First-principles data

formula; space group; method; remark; result
KBe2(BO3)F2; R32; DFT-r2SCAN; -; "unit cell volume (hexagonal axes) 314.3 Å³; number of atoms in the cell 27; volume per atom 11.64 Å³"
F8Sn3; No. 14; rev-vdW-DF2; -; "unit-cell volume 350.2 Å³; number of formula units Z 2; volume per atom 15.92 Å³"
Ba3GaN3; No. 176; DFT-PBEsol; -; cell volume (Z = 2) 309.1 Å³
As3Ga5InP3; No. 156; DFT-r2SCAN; -; "volume of the conventional unit cell (12 atoms) 270.5 Å³; volume per atom 22.54 Å³"
Ge2TeS3; C2; AM05; -; cell volume V (12 atoms) 334.4 Å³
zincblende AlN; -; DFT-PBEsol; -; unit cell volume (8 atoms) 83.89 Å³
C5Hf4Nb; No. 166; DFT-PBEsol; -; cell volume V (hexagonal axes, Z = 3) 358.8 Å³
B3NO6; No. 5; DFT-r2SCAN; -; "volume of the unit cell 2594 Å³; number of formula units Z 8"
AgCo3Ni4; No. 10; SevenNet-0 (machine-learned potential); -; "unit cell volume 93.92 Å³; number of atoms in the cell 8; volume per atom 11.74 Å³"
FePt2Ta; No. 139; EAM (force field); -; "unit cell volume 115.9 Å³; number of atoms in the cell 8; volume per atom 14.49 Å³"
ClCsO4; No. 125; DFT-r2SCAN; -; "cell volume V 234.7 Å³; number of atoms in the cell 12; volume per atom 19.56 Å³"
ordered Ge0.625Si0.375; No. 8; GFN1-xTB (tight binding); -; "unit cell volume 374.9 Å³; number of atoms in the cell 16"
Al5Co2Ir3; No. 12; DFT-HSE06; -; cell volume V (20 atoms) 251.3 Å³
MgP4; No. 14; DFT-HSE06; -; unit cell volume (Z = 2) 196.1 Å³
PtS2; No. 164; DFT (LDA); -; "conventional cell volume 50.18 Å³; number of atoms in the cell 3; volume per atom 16.73 Å³"
Hg4MgTe5; No. 82; r2SCAN+rVV10; -; "conventional cell volume 688.8 Å³; number of formula units Z 2; volume per atom 34.44 Å³"
Nb2P3; No. 187; mBEEF; -; "cell volume V 83.54 Å³; number of formula units Z 1"
rocksalt PbSe; No. 225; DFT-PBE; -; "volume of the unit cell (Z = 4) 240.4 Å³; volume per atom 30.05 Å³"
Mg3ZnSi4N8; P1; MACE-MPA-0+D3(BJ) (machine-learned potential); -; volume of the unit cell (16 atoms) 168.7 Å³
ordered Pt5Si0.5Ge0.5; No. 2; DFT-r2SCAN; doubtful: the cells may differ in a second way, such as a distortion that only some of them made, so their differences needn't come from the stated change; "cell volume 185.0 Å³; number of atoms in the cell 12"
Ge2Hf2Nb; No. 127; DFT-HSE06; -; cell volume V (10 atoms) 180.0 Å³
BMgPtRh2; No. 123; DFT-r2SCAN; -; "unit cell volume 68.85 Å³; number of atoms in the cell 5; volume per atom 13.77 Å³"
Si2GeSn; P3m1; DFT-PBE; -; unit cell volume (4 atoms) 99.42 Å³
HgMg2SeTe2; No. 119; DFT-PBEsol; -; unit-cell volume (Z = 2) 374.1 Å³
Cd5O20SnTi7; No. 1; DFT-r2SCAN; -; unit cell volume (Z = 1) 375.2 Å³
Ba2O6ScTa; No. 123; MACE-MPA-0 (machine-learned potential); -; "cell volume V 145.0 Å³; number of atoms in the cell 10"
BaC2Ni; No. 63; r2SCAN+rVV10; -; "unit cell volume 248.5 Å³; number of formula units Z 4"
half-Heusler ScPdSb; F-43m; DFT-r2SCAN; -; unit cell volume (Z = 4) 255.1 Å³
AlAs7Ga3In3; No. 160; DFT-r2SCAN; -; "unit cell volume (hexagonal axes) 1058 Å³; number of formula units Z 3"
CuO2Sc; No. 166; DFT-PBEsol; -; unit cell volume (hexagonal axes, Z = 3) 126.4 Å³
Co3Se2; No. 134; DFT-r2SCAN; -; unit cell volume (Z = 2) 162.6 Å³
Al2Au2S3Se; No. 8; DFT-r2SCAN; -; "conventional cell volume 385.5 Å³; number of formula units Z 2"